First-principles data

TaWMo in P3m1 / PW91 / volume of the conventional unit cell (Z = 1) 49.75 Å³
tetragonal SnGeP₂ in I-42d, #122 / optB88-vdW / unit cell volume 386.6 Å³ / number of formula units Z 4 / volume per atom 24.16 Å³
NaCl-type thorium monophosphide / DFT-PBEsol / cell volume 195.2 Å³ / number of formula units Z 4
rhombohedral Ag₃BaSi in R3m, #160 / BEEF-vdW / unit cell volume (hexagonal axes, Z = 3) 374.6 Å³
tetragonal Ni₂Co₃Si₅ in P4/mmm, #123 / DFT-r2SCAN / unit-cell volume 105.5 Å³ / number of atoms in the cell 10
MoW2Co in Ama2 / EAM (force field) / unit cell volume (Z = 4) 248.2 Å³
YP2 in P6/mmm / r2SCAN-L / cell volume 56.08 Å³ / number of formula units Z 1
MgS in R3m / PET-OMat-S (machine-learned potential) / unit-cell volume (hexagonal axes) 415.6 Å³ / number of atoms in the cell 18